Calculated properties

SmRhIn2 in Cmcm; r2SCAN meta-GGA; volume of the conventional unit cell (Z = 4): 354.6 Å³
cubic Ag$_{2}$ZnGa intermetallic in Fm$\bar{3}$m; r2SCAN meta-GGA; cell volume (Z = 4): 257.9 Å³
triclinic NiAgZnBi$_{2}$ intermetallic in P1; r2SCAN+rVV10; cell volume V: 1776 Å³; number of atoms in the cell: 80; volume per atom: 22.20 Å³
rhombohedral NbCu intermetallic in R$\bar{3}$m; DFT (PBE); unit cell volume (hexagonal axes): 93.02 Å³; number of formula units Z: 3
L12 TiIr$_{3}$; HSE06 hybrid DFT; unit cell volume (4 atoms): 56.38 Å³; volume per atom: 14.10 Å³
Ti16Ge8O47Te in P1; HSEsol; conventional cell volume: 1390 Å³; number of formula units Z: 1
monoclinic TlIn$_{3}$S$_{5}$ (thallium indium sulfide) in C2/m; r2SCAN+rVV10; conventional cell volume: 853.6 Å³; number of atoms in the cell: 36
tetragonal ruthenia in P4$_{2}$/mnm; GFN1-xTB (tight binding); unit cell volume: 63.38 Å³; number of formula units Z: 2; volume per atom: 10.56 Å³
orthorhombic TaV$_{2}$C (tantalum vanadium carbide) in Cmcm; SevenNet-l3i5 (machine-learned potential); conventional cell volume: 188.0 Å³; number of formula units Z: 4
cubic Tl$_{2}$Fe$_{2}$O$_{7}$ (thallium iron oxide) in Fd$\bar{3}$m; r2SCAN meta-GGA; volume of the unit cell (88 atoms): 953.9 Å³
monoclinic Sc$_{6}$As$_{2}$PS$_{3}$ in C2/m; DFT (PBEsol); unit cell volume (24 atoms): 436.1 Å³; volume per atom: 18.17 Å³
tetragonal Zr$_{4}$PdHg intermetallic in P4/mmm; PET-OMat-S (machine-learned potential); conventional cell volume: 128.7 Å³; number of atoms in the cell: 6; volume per atom: 21.45 Å³
monoclinic ordered Cd$_{0.2}$Zn$_{0.8}$Te$_{0.5}$S$_{0.1}$Se$_{0.4}$ in Pm; DFT-LDA; volume of the unit cell (20 atoms): 502.0 Å³
BaPd3Tl2 in P6mm; r2SCAN meta-GGA; unit-cell volume: 137.0 Å³; number of formula units Z: 1; volume per atom: 22.83 Å³
monoclinic K$_{2}$Zn$_{21}$Se$_{22}$ (potassium zinc selenide) in Pm; r2SCAN+rVV10; volume of the conventional unit cell (Z = 1): 1030 Å³; volume per atom: 22.89 Å³
orthorhombic TiAl$_{4}$ intermetallic in Immm; CHGNet 0.3.0 (machine-learned potential); cell volume: 161.3 Å³; number of atoms in the cell: 10
Pd12AuSn3 in P4/mmm; r2SCAN meta-GGA; unit cell volume (Z = 1): 254.6 Å³
tetragonal BaLa$_{2}$PdO$_{5}$ (barium lanthanum palladium oxide) in P4/mbm; r2SCAN meta-GGA; unit cell volume: 281.5 Å³; number of formula units Z: 2
tetragonal EuFCl in P4/nmm; r2SCAN meta-GGA; unit-cell volume (6 atoms): 116.5 Å³; volume per atom: 19.42 Å³
MgCd2Ir2Ag in I4mm; SevenNet-0 (machine-learned potential) (remark: doubtful: it relaxed to a cell whose proportions differ from the given one's by over 8%); conventional cell volume (24 atoms): 417.8 Å³
TmNiP in F-43m; r2SCAN meta-GGA; unit cell volume (12 atoms): 203.5 Å³
Li2BeSiO4 in Pc; HSE06 hybrid DFT; volume of the conventional unit cell: 140.6 Å³; number of formula units Z: 2
monoclinic CrWO$_{4}$ (chromium tungsten oxide) in C2/m; r2SCAN+U; volume of the conventional unit cell (24 atoms): 252.0 Å³; volume per atom: 10.50 Å³
V4WIn3 in P4/mmm; MACE-MPA-0 (machine-learned potential); unit cell volume: 138.9 Å³; number of atoms in the cell: 8